Computed values

CdBa<sub>2</sub>S<sub>3</sub> (P-3m1, No. 164); r2SCAN; arithmetic mean of the Voigt and Reuss shear moduli 13.70 GPa; E<sub>VRH</sub> 37.84 GPa; stiffness matrix element C11 67.23 GPa; stiffness matrix element C12 52.37 GPa; stiffness matrix element C13 39.15 GPa
ordered Al<sub>0.5</sub>In<sub>0.5</sub>Sc (Cmcm, No. 63); PBEsol; arithmetic mean of the Voigt and Reuss shear moduli 26.09 GPa; E<sub>VRH</sub> 70.32 GPa; Poisson's ratio from the Hill-averaged bulk and shear moduli 0.347; longitudinal acoustic velocity (polycrystalline average) 4.847 km/s; polycrystalline shear wave velocity 2.344 km/s; Debye temperature from elastic wave velocities 287.7 K
Sc2Se3 (C2/c); PBEsol; arithmetic mean of the Voigt and Reuss shear moduli 36.43 GPa; E<sub>VRH</sub> 89.48 GPa; Poisson's ratio from the Hill-averaged bulk and shear moduli 0.228; longitudinal acoustic velocity (polycrystalline average) 4.709 km/s; polycrystalline shear wave velocity 2.794 km/s
Pd9AgAu2 (P-3m1); EAM (force field); arithmetic mean of the Voigt and Reuss shear moduli 42.37 GPa; E<sub>VRH</sub> 117.8 GPa; maximum zone-centre vibrational frequency of the computational cell 202.2 cm⁻¹; formation energy referenced to the Pm-3m phases of Pd<sub>3</sub>Ag and Pd<sub>3</sub>Au -3.992 meV atom⁻¹; Poisson's ratio from the Hill-averaged bulk and shear moduli 0.390; longitudinal acoustic velocity (polycrystalline average) 4.215 km/s
LaCuAlSi2 (I-4m2); MACE-MPA-0 (machine-learned potential); arithmetic mean of the Voigt and Reuss shear moduli 45.36 GPa; E<sub>VRH</sub> 116.7 GPa; stiffness matrix element C11 153.9 GPa; stiffness matrix element C12 61.47 GPa; stiffness matrix element C13 65.19 GPa; stiffness matrix element C33 130.5 GPa
Sc4RhPd3 (P4/mmm); PET-MAD-S 1.6 (machine-learned potential); arithmetic mean of the Voigt and Reuss shear moduli 40.99 GPa; E<sub>VRH</sub> 109.2 GPa; stiffness matrix element C11 159.0 GPa; stiffness matrix element C12 83.17 GPa; stiffness matrix element C13 84.13 GPa; stiffness matrix element C33 155.7 GPa
Ru<sub>2</sub>W<sub>3</sub>Ta<sub>2</sub> (R-3m, No. 166); PET-MAD-S 1.6 (machine-learned potential); arithmetic mean of the Voigt and Reuss shear moduli 107.6 GPa; E<sub>VRH</sub> 278.7 GPa; stiffness matrix element C11 379.8 GPa; stiffness matrix element C12 171.6 GPa; stiffness matrix element C13 134.2 GPa; stiffness matrix element C33 395.9 GPa
SrCaMgAsSb (Cmc21); PET-OMAD-S (machine-learned potential); arithmetic mean of the Voigt and Reuss shear moduli 24.75 GPa; E<sub>VRH</sub> 61.02 GPa; Poisson's ratio from the Hill-averaged bulk and shear moduli 0.233; longitudinal acoustic velocity (polycrystalline average) 4.200 km/s; polycrystalline shear wave velocity 2.478 km/s; Debye temperature from elastic wave velocities 266.9 K
Na<sub>3</sub>As (P6<sub>3</sub>/mmc, No. 194); PET-OMAD-S (machine-learned potential); arithmetic mean of the Voigt and Reuss shear moduli 13.92 GPa; E<sub>VRH</sub> 34.62 GPa; stiffness matrix element C11 45.89 GPa; stiffness matrix element C12 17.49 GPa; stiffness matrix element C13 5.91 GPa; stiffness matrix element C33 52.44 GPa
Cs3RbI4 (Cmmm); PET-OMat-S (machine-learned potential); arithmetic mean of the Voigt and Reuss shear moduli 3.97 GPa; E<sub>VRH</sub> 10.28 GPa; Poisson's ratio from the Hill-averaged bulk and shear moduli 0.296; longitudinal acoustic velocity (polycrystalline average) 1.977 km/s; polycrystalline shear wave velocity 1.064 km/s; Debye temperature from elastic wave velocities 90.96 K
In<sub>3</sub>NiAg (P3m1, No. 156); PET-OMat-S (machine-learned potential); arithmetic mean of the Voigt and Reuss shear moduli 25.86 GPa; E<sub>VRH</sub> 68.87 GPa; stiffness matrix element C11 95.15 GPa; stiffness matrix element C12 56.33 GPa; stiffness matrix element C13 45.40 GPa; stiffness matrix element C33 131.9 GPa
PtTiSi (F-43m, No. 216); PBEsol; arithmetic mean of the Voigt and Reuss shear moduli 74.03 GPa; E<sub>VRH</sub> 195.4 GPa; stiffness matrix element C11 247.1 GPa; stiffness matrix element C12 147.1 GPa; stiffness matrix element C44 96.29 GPa; maximum zone-centre vibrational frequency of the computational cell 369.4 cm⁻¹